## cubic VFeCoSn (F-43m)
SevenNet-l3i5 (machine-learned potential) results
unit cell volume: 217.1 Å³
number of formula units Z: 4

## monoclinic Pt3Zn8 (C2/m)
r²SCAN results
unit cell volume (Z = 2): 307.8 Å³
volume per atom: 13.99 Å³

## schiavinatoite (BNbO4)
MACE-MPA-0 (machine-learned potential) results
unit cell volume (24 atoms): 220.6 Å³
volume per atom: 9.192 Å³

## hexagonal NaSnP (P6_3mc)
GGA-PBEsol results
unit cell volume: 150.7 Å³
number of formula units Z: 2
volume per atom: 25.11 Å³

## tetragonal Ni4Pt5 (I4/mmm)
r2SCAN+rVV10 results
unit cell volume: 238.0 Å³
number of atoms in the cell: 18

## PdNi3 (Pmmm)
GGA-PBEsol results
unit cell volume (4 atoms): 46.11 Å³

## IrCu5Al (R3m)
r²SCAN results
unit cell volume (hexagonal axes, Z = 3): 262.1 Å³

## TaMoIr2 (Cmmm)
GGA-PBEsol results
unit cell volume: 120.5 Å³
number of formula units Z: 2